{"formula": "Hf2ZnAl2", "sg": "C2/m", "xc": "r2SCAN", "mean interband ε2 from 800 to 2500 nm": 31}
{"formula": "K3CuSn4(010) surface", "sg": "Pmmn", "xc": "r2SCAN", "surface energy [J/m²]": 0.25}
{"formula": "Ti3InN", "sg": "Pm-3m", "case": "+2% biaxial strain in the (001) plane", "xc": "PBEsol", "volume [Å³ per atom]": 14.5}
{"formula": "Sr6AgGa", "sg": "I4/mmm", "xc": "r2SCAN", "resistivity times mean free path along worst axis [×10⁻¹⁶ Ω m²]": 181}
{"formula": "Cs2LiRuCl6", "sg": "P-3m1", "xc": "r2SCAN+rVV10 shifted to the HSE06 gap", "theoretical onset above band gap [eV]": 0.12, "onset of direct absorption at 10 per μm [eV]": 4.23, "direct absorption at 589 nm [per μm]": 0.00, "efficiency of an ideal solar cell 0.5 μm thick by direct absorption [%]": 8.6}
{"formula": "Zr2FeIr2CuAl2", "sg": "P-4m2", "xc": "r2SCAN", "volume [Å³ per atom]": 15.4}
{"formula": "α-carbon monoxide", "case": "under an applied pressure of 1.5 GPa", "xc": "DD-RSH-CAM", "theoretical band gap [eV]": 11.87}
{"formula": "CuV3O8", "sg": "P-1", "xc": "r2SCAN", "largest atomic moment [μB]": 0.69, "magnetisation [T]": 0.00, "lead of parallel spins over the best other order [meV per magnetic atom]": -34}